Calculated properties

compound, symmetry, case, method, peak τ-scaled power factor σS²/τ at 300 K [×10¹⁰ W/(m K² s)], peak τ-scaled power factor σS²/τ at 600 K [×10¹⁰ W/(m K² s)], peak τ-scaled power factor σS²/τ at 900 K [×10¹⁰ W/(m K² s)]
beta-SeO2, Pmc21, holes, HSE06+SOC, 6.7, 18, 28